Computed values

- Ti5NiSb3 (space group P63/mcm), dilute Si solute: r²SCAN (remark: it replaces Ni) dissolution energy at saturation -0.12 eV, misfit volume ΔV 1.9 Å³ per solute atom
- CaF2-type nickel disilicide, dilute carbon atom occupying a silicon lattice site (CSi): r²SCAN dissolution energy at saturation 4.23 eV, misfit volume ΔV -7.4 Å³ per solute atom
- Sc₅S₆ (space group #12), isolated Al impurity: r²SCAN (remark: it replaces Sc) dissolution energy at saturation 1.02 eV, misfit volume ΔV -3.5 Å³ per solute atom
- MAX-phase GaV₂C, isolated S impurity: r²SCAN (remark: it replaces Ga) dissolution energy at saturation 1.92 eV, misfit volume ΔV -2.9 Å³ per solute atom
- molybdenum mononitride (space group #194), isolated Ru impurity: r²SCAN (remark: it replaces Mo) dissolution energy at saturation 1.84 eV, misfit volume ΔV -0.4 Å³ per solute atom
- theta-TaN (space group P-6m2), dilute Nb solute on Ta's site: r²SCAN dissolution energy at saturation 0.12 eV, misfit volume ΔV 0.2 Å³ per solute atom
- Cr2AlC MAX phase (space group P63/mmc), dilute Bi solute: r²SCAN (remark: it replaces Al) dissolution energy at saturation 1.93 eV, misfit volume ΔV 9.4 Å³ per solute atom
- rhombohedral B₁₃C₂, isolated Te impurity: r²SCAN (remark: it replaces B) dissolution energy at saturation 2.70 eV, misfit volume ΔV 15.1 Å³ per solute atom
- MnPt (space group P4/mmm), dilute Ga solute: r²SCAN (remark: it replaces Mn) dissolution energy at saturation 0.34 eV, misfit volume ΔV 0.6 Å³ per solute atom
- Ru₂CaGe₂ (space group #139), isolated Sb impurity: r²SCAN (remark: it replaces Ge) dissolution energy at saturation 0.37 eV, misfit volume ΔV 7.2 Å³ per solute atom
- AlTi7N8 (space group Fm-3m), dilute Si solute: r²SCAN (remark: it replaces Al) dissolution energy at saturation 1.62 eV, misfit volume ΔV -1.2 Å³ per solute atom
- antiperovskite SnBa₃O, isolated Al impurity: r2SCAN+rVV10 (remark: it replaces Sn) dissolution energy at saturation 0.25 eV, misfit volume ΔV 1.3 Å³ per solute atom, maximum binding energy between the solute and a neighbouring vacancy 0.17 eV